Nb3Ru4Al (R-3m); optB88-vdW (remark: doubtful: it includes the strain energy of another functional's geometry); ΔHf -0.37 eV/atom